1. hexagonal PdTaGe (space group P-6m2, hexagonal): PET-OMat-S (machine-learned potential) (remark: without LO-TO splitting) maximum zone-center phonon frequency (no LO-TO splitting) 238 1/cm
2. tetragonal Al3Fe2Ca (space group P4/mmm, tetragonal), in the CaRu2Al3 lattice: DFT (PBEsol) (remark: without LO-TO splitting) maximum zone-center phonon frequency (no LO-TO splitting) 347 1/cm
3. orthorhombic CdCaBaSe3 (space group Cmcm, orthorhombic): SevenNet-l3i5 (machine-learned potential) (remark: without LO-TO splitting) maximum zone-center phonon frequency (no LO-TO splitting) 194 1/cm
4. orthorhombic Sr3Te2Se (space group Immm, orthorhombic): r2SCAN+rVV10 (remark: without LO-TO splitting) maximum zone-center phonon frequency (no LO-TO splitting) 144 1/cm
5. tetragonal dizirconium silicide (space group I4/mcm, tetragonal): DFT (PBEsol) (remark: without LO-TO splitting) maximum zone-center phonon frequency (no LO-TO splitting) 341 1/cm
6. orthorhombic ScCuSrSe3 (space group Cmcm, orthorhombic): DFT (r2SCAN) (remark: without LO-TO splitting) maximum zone-center phonon frequency (no LO-TO splitting) 251 1/cm
7. rhombohedral Al5GaInSb7 (space group R3m, rhombohedral): PET-OMAD-S (machine-learned potential) (remark: without LO-TO splitting) maximum zone-center phonon frequency (no LO-TO splitting) 325 1/cm
8. tetragonal InCu2CaS4 (space group I-42m, tetragonal): DFT (PBEsol) (remark: without LO-TO splitting) maximum zone-center phonon frequency (no LO-TO splitting) 336 1/cm
9. cubic AlBa2SbO6 (space group Fm-3m, cubic): MACE-MPA-0 (machine-learned potential) (remark: without LO-TO splitting) maximum zone-center phonon frequency (no LO-TO splitting) 662 1/cm
10. tetragonal InScY2N4 (space group I4/mmm, tetragonal): DFT (PBEsol) (remark: without LO-TO splitting) maximum zone-center phonon frequency (no LO-TO splitting) 522 1/cm
11. trigonal YBaNaCl6 (space group P-31c, trigonal): r2SCAN+rVV10 (remark: has imaginary modes; without LO-TO splitting) maximum zone-center phonon frequency (no LO-TO splitting) 302 1/cm
12. YMnAl2 (space group Cmcm): DFT (PBEsol) (remark: without LO-TO splitting) maximum zone-center phonon frequency (no LO-TO splitting) 358 1/cm